We ran r²SCAN on tetragonal Ba2PdPt4Ga3 in P-4m2, tetragonal and found that its average Ba Bader charge is 1.31 e, its average Pd Bader charge is -0.25 e, its average Pt Bader charge is -0.99 e and its average Ga Bader charge is 0.52 e.
When cubic Ca3SiN in Pm-3m, cubic is calculated with r²SCAN, the average Ca Bader charge is 1.37 e, the average Si Bader charge is -2.11 e and the average N Bader charge is -2.00 e.
We ran r²SCAN on monoclinic Sc2W3O12 in P2/c, monoclinic and found that its average Sc Bader charge is 2.18 e, its average W Bader charge is 3.11 e and its average O Bader charge is -1.14 e.
We ran r²SCAN+rVV10 on triclinic C12H14Cl2N2O8 in P-1, triclinic and found that its average C Bader charge is 0.22 e, its average H Bader charge is 0.14 e, its average O Bader charge is -1.06 e, its average N Bader charge is -1.34 e and its average Cl Bader charge is 3.30 e.
When monoclinic HfAgAu6 in C2/m, monoclinic is calculated with r²SCAN, the average Hf Bader charge is 1.96 e, the average Ag Bader charge is 0.26 e and the average Au Bader charge is -0.37 e.
We ran r²SCAN on WNiIr2 in I4/mmm and found that its average W Bader charge is 1.25 e, its average Ni Bader charge is 0.09 e and its average Ir Bader charge is -0.67 e.
We ran r²SCAN on orthorhombic MnCoGe in Ima2, orthorhombic and found that its average Mn Bader charge is 0.72 e, its average Co Bader charge is -0.20 e and its average Ge Bader charge is -0.52 e.
We ran r²SCAN on monoclinic CsHS2O6F2 in C2/c, monoclinic and found that its average Cs Bader charge is 0.95 e, its average H Bader charge is 0.68 e, its average S Bader charge is 4.05 e, its average O Bader charge is -1.38 e and its average F Bader charge is -0.73 e.
We ran r²SCAN on orthorhombic Co2AlB2 in Cmmm, orthorhombic and found that its average Co Bader charge is -0.39 e, its average Al Bader charge is 1.85 e and its average B Bader charge is -0.53 e.
We ran r²SCAN+rVV10 on orthorhombic Ra2MnAs2 in Ibam, orthorhombic and found that its average Ra Bader charge is 1.32 e, its average Mn Bader charge is 0.74 e and its average As Bader charge is -1.69 e.
We ran r²SCAN on La2CoNi3As4 in P-4m2 and found that its average La Bader charge is 1.55 e, its average Co Bader charge is 0.06 e, its average Ni Bader charge is -0.15 e and its average As Bader charge is -0.68 e.
When orthorhombic SrSb2 in Pnma, orthorhombic is calculated with r²SCAN+rVV10, the average Sr Bader charge is 1.38 e and the average Sb Bader charge is -0.69 e.
We ran r²SCAN+rVV10 on orthorhombic Sr2PdAs3 in Fmmm, orthorhombic and found that its average Sr Bader charge is 1.43 e, its average Pd Bader charge is -0.65 e and its average As Bader charge is -0.74 e.
We ran r²SCAN on rhombohedral CsCd(NO2)3 in R3, rhombohedral and found that its average Cs Bader charge is 0.93 e, its average Cd Bader charge is 1.31 e, its average N Bader charge is 0.48 e and its average O Bader charge is -0.62 e.
When SrZrSe3 in Pnma is calculated with r²SCAN+rVV10, the average Sr Bader charge is 1.53 e, the average Zr Bader charge is 2.05 e and the average Se Bader charge is -1.19 e.
We ran r²SCAN+rVV10 on NaU2Se6 in Immm and found that its average Na Bader charge is 0.88 e, its average U Bader charge is 1.97 e and its average Se Bader charge is -0.80 e.
When hexagonal WMoSe2S2 in P-6m2, hexagonal is calculated with r²SCAN+rVV10, the average W Bader charge is 1.15 e, the average Mo Bader charge is 1.33 e, the average Se Bader charge is -0.56 e and the average S Bader charge is -0.68 e.
We ran r²SCAN+rVV10 on Sr2CaAuN in P4/mmm and found that its average Sr Bader charge is 1.32 e, its average Ca Bader charge is 1.33 e, its average Au Bader charge is -1.93 e and its average N Bader charge is -2.04 e.
When orthorhombic HfZr2Ni4Ge4 in Immm, orthorhombic is calculated with r²SCAN, the average Hf Bader charge is 1.59 e, the average Zr Bader charge is 1.62 e, the average Ni Bader charge is -0.42 e and the average Ge Bader charge is -0.79 e.
When orthorhombic FrYbCdTe3 in Cmcm, orthorhombic is calculated with r²SCAN+rVV10, the average Fr Bader charge is 0.79 e, the average Yb Bader charge is 1.63 e, the average Cd Bader charge is 0.48 e and the average Te Bader charge is -0.97 e.
We ran r²SCAN on monoclinic Pd6Au3Te in P21/m, monoclinic and found that its average Pd Bader charge is -0.01 e, its average Au Bader charge is -0.12 e and its average Te Bader charge is 0.41 e.
When hexagonal LaIr3Pd2 in P6/mmm, hexagonal is calculated with r²SCAN, the average La Bader charge is 1.73 e, the average Ir Bader charge is -0.41 e and the average Pd Bader charge is -0.25 e.
When BaSm2O4 in Pnma is calculated with r²SCAN, the average Ba Bader charge is 1.51 e, the average Sm Bader charge is 2.13 e and the average O Bader charge is -1.45 e.
We ran r²SCAN on tetragonal SmRh2B2C in I4/mmm, tetragonal and found that its average Sm Bader charge is 1.79 e, its average Rh Bader charge is -0.48 e, its average B Bader charge is 0.76 e and its average C Bader charge is -2.36 e.
We ran r²SCAN on tetragonal Ba2YB18 in P4/mmm, tetragonal and found that its average Ba Bader charge is 1.40 e, its average Y Bader charge is 1.99 e and its average B Bader charge is -0.27 e.
When triclinic C14H18Br2I2N2 in P-1, triclinic is calculated with r²SCAN+rVV10, the average C Bader charge is 0.13 e, the average H Bader charge is 0.06 e, the average N Bader charge is -1.31 e, the average I Bader charge is 0.30 e and the average Br Bader charge is -0.47 e.
We ran r²SCAN+rVV10 on monoclinic C8H10N6O2 in P21/c, monoclinic and found that its average C Bader charge is 0.65 e, its average H Bader charge is 0.09 e, its average O Bader charge is -1.25 e and its average N Bader charge is -0.59 e.
We ran r²SCAN on tetragonal CaFe2Al2B in P4/mmm, tetragonal and found that its average Ca Bader charge is 1.34 e, its average Fe Bader charge is -0.96 e, its average Al Bader charge is 0.68 e and its average B Bader charge is -0.77 e.
We ran r²SCAN on orthorhombic BaZnSn4 in Cmcm, orthorhombic and found that its average Ba Bader charge is 1.26 e, its average Zn Bader charge is 0.03 e and its average Sn Bader charge is -0.32 e.
When tetragonal Sc2TiAl9 in P4/mmm, tetragonal is calculated with r²SCAN, the average Sc Bader charge is 1.25 e, the average Ti Bader charge is 0.91 e and the average Al Bader charge is -0.38 e.
When tetragonal Mg30FeAlO32 in P4/mmm, tetragonal is calculated with r²SCAN+U, the average Mg Bader charge is 1.74 e, the average Fe Bader charge is 0.74 e, the average Al Bader charge is 2.57 e and the average O Bader charge is -1.74 e.
We ran r²SCAN on orthorhombic Cr5FeIr6 in Immm, orthorhombic and found that its average Cr Bader charge is 0.96 e, its average Fe Bader charge is 0.64 e and its average Ir Bader charge is -0.91 e.